Crystal, Symmetry, Method, Calculated band gap [eV]
sulfur dioxide, P2₁, HSE06+D3(BJ), 4.01
Sr2ZnBiAs, P21/m, DFT-HSE06, 0.65